{"formula": "NiPtZr3Hf3", "sg": "R3", "xc": "HSE12s+SOC", "unit cell volume (hexagonal axes, 24 atoms) [Å³]": 470.6, "volume per atom [Å³]": 19.61}
{"formula": "VMg2O3", "sg": "C2/m", "xc": "r²SCAN+U", "conventional cell volume [Å³]": 229.2, "number of atoms in the cell": 24}
{"formula": "Fe5Mn", "sg": "P1", "xc": "HSE06 hybrid DFT", "volume of the conventional unit cell (6 atoms) [Å³]": 58.01, "volume per atom [Å³]": 9.669}
{"formula": "BaSrZr2O6", "sg": "Cmmm", "xc": "SevenNet-0+D3(BJ) (machine-learned potential)", "unit cell volume [Å³]": 294.2, "number of formula units Z": 2}
{"formula": "zirconium titanate", "sg": "I4_1/a", "xc": "rigid-ion Morse (force field)", "conventional cell volume [Å³]": 263.0, "number of atoms in the cell": 24, "volume per atom [Å³]": 10.96}
{"formula": "GaAuSTe", "sg": "Cc", "xc": "GGA-PBEsol", "unit cell volume (Z = 4) [Å³]": 394.6, "volume per atom [Å³]": 24.67}
{"formula": "CoRu3Zr2Si2Ge", "sg": "Amm2", "xc": "HSE06 hybrid DFT", "cell volume [Å³]": 266.5, "number of formula units Z": 2}
{"formula": "NdVGe3", "sg": "P63/mmc", "xc": "r2SCAN meta-GGA", "unit-cell volume (10 atoms) [Å³]": 192.2}
{"formula": "Co2CuGe2", "sg": "Pmma", "xc": "r2SCAN meta-GGA", "conventional cell volume [Å³]": 125.9, "number of formula units Z": 2}
{"formula": "FeIr2Pd", "sg": "R3m", "xc": "r2SCAN meta-GGA", "unit cell volume (hexagonal axes, 12 atoms) [Å³]": 166.8}
{"formula": "UCo4Sn", "sg": "F-43m", "xc": "PET-OMat-S (machine-learned potential)", "unit cell volume (Z = 4) [Å³]": 337.3, "volume per atom [Å³]": 14.05}
{"formula": "Ga3Co2Ti3", "sg": "P6_3/mcm", "xc": "GGA-PBEsol", "conventional cell volume (16 atoms) [Å³]": 221.3}
{"formula": "MoW3Te8", "sg": "P-6m2", "xc": "DFT-LDA", "unit-cell volume [Å³]": 289.8, "number of atoms in the cell": 12}
{"formula": "Sn2FeBaO6", "sg": "P4/mmm", "xc": "GGA-PBEsol", "unit-cell volume (10 atoms) [Å³]": 132.9}
{"formula": "CuGaSe2", "sg": "P-4m2", "xc": "HSE06 hybrid DFT", "unit cell volume [Å³]": 88.44, "number of formula units Z": 1}
{"formula": "Mo2VTiN4", "sg": "P3m1", "xc": "optPBE-vdW", "unit-cell volume [Å³]": 78.12, "number of atoms in the cell": 8, "volume per atom [Å³]": 9.765}